{"formula": "GaScO₃", "sg": "C2/m, monoclinic", "xc": "MACE-MPA-0+D3(BJ) (machine-learned potential)", "volume of the unit cell (20 atoms) [Å³]": 221.8, "volume per atom [Å³]": 11.09}
{"formula": "CaAgAs", "sg": "P6₃/mmc, hexagonal", "xc": "MACE-MPA-0 (machine-learned potential)", "unit cell volume [Å³]": 136.2, "number of formula units Z": 2}
{"formula": "Sr₂HfSnO₆", "sg": "P4/mcc, tetragonal", "xc": "DFT-PBE", "conventional cell volume (20 atoms) [Å³]": 276.4}
{"formula": "BaCuInSi₂", "sg": "I-4m2, tetragonal", "xc": "hybrid DFT (HSE06)", "unit cell volume (10 atoms) [Å³]": 217.4}